DFT results

Q: What does r²SCAN+U give for cubic CeFr2I6Na (Fm-3m)?
A: The ΔEf is -1.71 eV per atom.

Q: What does DFT-r2SCAN give for rhombohedral Al8Cu6Mg (R-3)?
A: The absolute value of the nuclear quadrupole coupling constant of copper is 2.43 MHz and the highest zero-field quadrupole resonance frequency of the Cu nuclei is 1.30 MHz.

Task: estimate the DFT-HSE06 result for a B-on-Si substitution neighboring a La-on-Hf substitution (BSi–LaHf) in hafnon (hafnium(IV) silicate).
Answer: (0/−) defect level above the top of the valence band 1.62 eV, (0/−) defect level below the bottom of the conduction band 5.62 eV, (−/2−) defect level above the top of the valence band 1.84 eV and (−/2−) defect level below the bottom of the conduction band 5.40 eV

In the lab, Gd2O3 (Ia-3) shows a refractive index of 1.977 (C, at 589 nm) and an electronic permittivity of 4.41 (square of refractive index).
Q: What does r²SCAN shifted to the HSE06 gap give for bixbyite gadolinium sesquioxide?
A: The refractive index in the long-wavelength limit is 1.95, the high-frequency dielectric constant ε∞ is 3.82, the refractive index n (λ = 589 nm) is 1.99, the constringence is 41, the energy at which direct absorption first reaches 1 per micrometre is 5.36 eV and the calculated blueshift of the absorption onset from the bandgap is 0.21 eV.

Q: What does DFT-HSE06 give for tetragonal Ga2S2Se (I41md)?
A: The calculated energy band gap is 3.48 eV.

Q: What does DFT-r2SCAN give for rhombohedral CuSSbSi (R3m)?
A: The atomic volume is 21.8 Å^3/atom.

Task: estimate the r²SCAN+rVV10 result for orthorhombic MnPa2S6 (Pnnm).
Answer: unsigned on-site spin magnetic moment (Mn, w/ SOC) 4.22 μB

Task: estimate the GW (G₀W₀@r²SCAN) result for double perovskite Ba2MoO6Zn.
Answer: calculated energy band gap 3.83 eV

Q: What does DFT-r2SCAN give for cubic ytterbium hexaboride (Pm-3m)?
A: The ΔEf is -0.49 eV per atom.

In the lab, GaInO3 (β-Ga2O3 type, C2/m) shows a band gap of 3.3 eV (approximate).
Task: estimate the G₀W₀@HSE06 result for hexagonal GaInO3 (P63/mmc) (r²SCAN-relaxed geometry).
Answer: calculated energy band gap 4.21 eV

Q: What does DFT-r2SCAN give for orthorhombic AuCuTa2 (Pmm2)?
A: The 450 nm reflectance is 51 %, the 550 nm reflectance is 53 %, the 633 nm reflectance is 51 % and the 650 nm reflectance is 51 %.

Task: estimate the r²SCAN+rVV10 result for the In5Cl9(11-20)/B4C(010) interface.
Answer: minimum atom–atom distance between film and substrate 1.79 angstrom

Task: estimate the DFT-r2SCAN result for the In 3d core level of In3GaO6 (Ia-3) (reference: indium, in space group 139).
Answer: EB measured from E_VBM 442.46 eV, core-electron binding energy shift (ΔCEBE) -1.44 eV, initial-state contribution to the core-level shift -3.13 eV and final-state contribution to the CLS 1.70 eV

Q: What does DFT-r2SCAN give for an Al-on-Zr substitution neighboring a Ga-on-Hf substitution (AlZr–GaHf) in ordered Hf0.5Zr0.5O2 (Pc) (ordered alloy phase)?
A: The binding energy (energy released on pairing) for Al_Zr⁻ + Ga_Hf⁻ -> (Al_Zr–Ga_Hf)²⁻ is 0.14 eV.

Q: What does rVV10 give for Hf3ZrCl8 (R3m)?
A: The second-order elastic constant C33 is 44.43 GPa, the second-order elastic constant C44 is 8.55 GPa, the highest zone-center phonon frequency of the computed cell is 313.0 cm^-1, the formation energy referenced to the R3m phases of ZrCl2 and HfCl2 is 0.078 meV per atom and the VRH Poisson's ratio is 0.257.

Q: What does DFT-PBEsol give for monoclinic Cd2Hg3S6Zn (Cm) (at 2 GPa)?
A: The atomic volume is 23.4 Å^3/atom.